Simulation summary

r2SCAN meta-GGA predicts that HoCuGe in P6₃mc, #186 (remark: 4f moments left out) has a magnetic moment per formula unit of 0.00 μB.
r2SCAN meta-GGA predicts that TiRu₃O₈ in Immm, #71 has a magnetic moment per formula unit of 0.00 μB.
B3LYP predicts that Sr15LuCu31PdO32 in Pm has a magnetic moment per formula unit of 0.00 μB.
r2SCAN meta-GGA predicts that HfNb3Ge4Sb3Te in P4mm has a magnetic moment per formula unit of 0.00 μB.
GGA-PBE predicts that U₂IrC₂ in I4/mmm, #139 has a magnetic moment per formula unit of 0.00 μB.
r2SCAN meta-GGA gives RhAl₂ in Pnma, #62 a magnetic moment per formula unit of 0.00 μB.
r2SCAN+rVV10 predicts that HgGeF₆ in R-3, #148 has a magnetic moment per formula unit of 0.00 μB.
GGA-PBEsol predicts that NiCu₂₆Ge₃ in Pm, #6 has a magnetic moment per formula unit of 0.00 μB.
r2SCAN+rVV10 predicts that CuScSeS in C2/m, #12 has a magnetic moment per formula unit of 0.00 μB.
DFT-LDA predicts that CoAl₅ in P-3m1, #164 has a magnetic moment per formula unit of 0.46 μB.
revTPSS predicts that CoPS3 in C2/m (remark: it relaxed far from the starting structure; in its own antiferromagnetic order) has a magnetic moment per formula unit of 0.00 μB.
DFT-LDA predicts that ZrFe₆Si₆ in Cmmm, #65 has a magnetic moment per formula unit of 0.00 μB.
r2SCAN meta-GGA predicts that RuBiO₃ in Pm-3m, #221 (remark: another spin order may be lower) has a magnetic moment per formula unit of 1.12 μB.
r2SCAN meta-GGA predicts that Zr2RhCu in Fm-3m has a magnetic moment per formula unit of 0.00 μB.
r2SCAN meta-GGA gives Ti₂Ta₂CoAl₇ in Imm2, #44 (remark: another spin order may be lower) a magnetic moment per formula unit of 1.20 μB.
r2SCAN meta-GGA gives rock-salt lanthanum phosphide in Fm-3m, #225 a magnetic moment per formula unit of 0.00 μB.
r2SCAN meta-GGA gives AcNiZn in Pnma a magnetic moment per formula unit of 0.00 μB.
DFT-LDA gives PbMnCl₆ in Pmma, #51 (remark: another spin order may be lower) a magnetic moment per formula unit of 3.87 μB.
vdW-DF-cx gives GeAs₂Se₄ in R-3m, #166 a magnetic moment per formula unit of 0.00 μB.
r2SCAN meta-GGA predicts that ZnTe in F-43m has a magnetic moment per formula unit of 0.00 μB.
OFR2 predicts that A15 Cr₃Ir (remark: in its own antiferromagnetic order) has a magnetic moment per formula unit of 0.00 μB.
r2SCAN meta-GGA gives Li2HgGeO4 in I-42m a magnetic moment per formula unit of 0.00 μB.
r2SCAN+rVV10 predicts that Li₃AuS₂ in Ibam, #72 has a magnetic moment per formula unit of 0.00 μB.
r2SCAN+U gives Ba2Fe2O5 in R-3m a magnetic moment per formula unit of 0.00 μB.